Computed values

With r2SCAN+D3(BJ), we obtain for tetragonal ordered Mg0.5Zn0.5Y2ScN (#139) a unit cell volume (20 atoms) of 410.5 Å³.
Calculations on hexagonal lithium cadmium germanide (LiCdGe) (#187) with r2SCAN meta-GGA yield a unit cell volume of 173.8 Å³ and a number of atoms in the cell of 9.